Compound	Space group	Method	Result
Nb2SSe3	P3m1	GFN1-xTB (tight binding)	unit-cell volume 103.1 Å³; number of formula units Z 1
Y2Sn3Si2	C2/m	DFT-PBEsol	unit-cell volume (14 atoms) 318.0 Å³; volume per atom 22.71 Å³
Hf3Ta2WN6	P-6	DFT-PBE	unit-cell volume 142.9 Å³; number of formula units Z 1
Sc4InN5	R-3m	SevenNet-0 (machine-learned potential)	unit-cell volume (hexagonal axes) 351.8 Å³; number of atoms in the cell 30